Q: What does r2SCAN+D4 give for diyttrium tritelluride [R-3m]?
A: The volume of the conventional unit cell (hexagonal axes) is 525.3 Å³ and the number of atoms in the cell is 15.

Task: estimate the CHGNet 0.3.0 (machine-learned potential) result for RbY2InS4 [P-6m2].
Answer: cell volume V (Z = 1) 216.3 Å³

Q: What does LDA give for MnFe3 [P-6m2]?
A: The cell volume V is 38.79 Å³ and the number of formula units Z is 1.

Task: estimate the HSE result for Ba3Ga3N5 [P-1].
Answer: unit cell volume 371.1 Å³ and number of formula units Z 2

Q: What does HISS give for LiPt2Au9 [P-3m1]?
A: The unit cell volume is 201.3 Å³ and the number of atoms in the cell is 12.

Q: What does r²SCAN give for Ta4PbC2PS2 [P-6m2]?
A: The volume of the conventional unit cell is 163.5 Å³ and the number of formula units Z is 1.

Task: estimate the GGA-PBEsol result for tungsten silicide [Cmcm].
Answer: volume of the conventional unit cell 163.3 Å³ and number of formula units Z 4

Q: What does vdW-DF-C09 give for Ge2SiN4 [R3m]?
A: The volume of the conventional unit cell (hexagonal axes) is 405.5 Å³, the number of formula units Z is 6 and the volume per atom is 9.655 Å³.